DFT results

We ran MACE-MPA-0 (machine-learned potential) on Ge₃ZrSn₂O₉ (Cmmm) and found that its unit cell volume is 422.2 Å³ and its number of formula units Z is 2.
We ran r²SCAN+rVV10 on K₂GeSb₂ (Ibam) and found that its cell volume (Z = 4) is 727.2 Å³.
We ran GFN1-xTB (tight binding) on Ga₃AlAs₄ (Cm) and found that its unit cell volume is 374.6 Å³, its number of formula units Z is 2 and its volume per atom is 23.41 Å³.
When Ir2AlGa (Fm-3m) is calculated with MS0, the unit cell volume is 214.6 Å³ and the number of formula units Z is 4.